DFT (r2SCAN) run on Sr2Pd3CuSb4 (P-4m2, no. 115) finished: density of states at the Fermi level = 0.38 per eV per atom